Calculated properties

We ran LAK on Ag3Pt [Pm-3m] and found that its volume of the unit cell (4 atoms) is 73.07 Å³ and its volume per atom is 18.27 Å³. When YNi4P2 [P4_2/mnm] is calculated with DFT-PBEsol, the volume of the unit cell (Z = 2) is 175.0 Å³ and the volume per atom is 12.50 Å³. When Na3AlF6 [R-3] is calculated with r2SCAN+rVV10, the volume of the unit cell (hexagonal axes) is 736.8 Å³ and the number of formula units Z is 6. We ran DFT (LDA) on Sc3GaO6 [R3] and found that its volume of the unit cell (hexagonal axes, 30 atoms) is 324.1 Å³. We ran DFT-r2SCAN on NaCoGeO4 [Cmc21] and found that its volume of the unit cell (28 atoms) is 260.7 Å³. When BaZnGa2Cd [I-4m2] is calculated with SOGGA, the volume of the unit cell (10 atoms) is 224.6 Å³. We ran DFT-r2SCAN on KLiO [Cmce] and found that its volume of the unit cell (Z = 8) is 349.0 Å³. We ran DFT-PBEsol on delta-MoN [P6_3mc] and found that its volume of the unit cell is 156.9 Å³, its number of atoms in the cell is 16 and its volume per atom is 9.806 Å³. When CsKSb2STe2Se [P1] is calculated with AM05, the volume of the unit cell is 323.9 Å³ and the number of formula units Z is 1. We ran r2SCAN+rVV10 on B6Se [R-3m] and found that its volume of the unit cell (hexagonal axes, 42 atoms) is 397.3 Å³. We ran r2SCAN+SOC on In5AlAs4Sb2 [P3m1] and found that its volume of the unit cell (Z = 1) is 355.9 Å³. We ran PET-OMat-S (machine-learned potential) on Ag4TeSe5 [I4/m] and found that its volume of the unit cell is 448.4 Å³ and its number of atoms in the cell is 20. We ran MACE-MPA-0 (machine-learned potential) on Hf3Ti3C4 [P3m1] and found that its volume of the unit cell is 139.5 Å³ and its number of formula units Z is 1. When ZnAl2HfN4 [Pmn2_1] is calculated with DFT-r2SCAN, the volume of the unit cell is 189.3 Å³, the number of atoms in the cell is 16 and the volume per atom is 11.83 Å³. When NiPd6Ga2 [Fmmm] is calculated with DFT-r2SCAN, the volume of the unit cell is 511.6 Å³ and the number of formula units Z is 4. We ran PBE+D3(BJ) on Cs5RbCl6 [P-3m1] and found that its volume of the unit cell is 499.1 Å³ and its number of formula units Z is 1.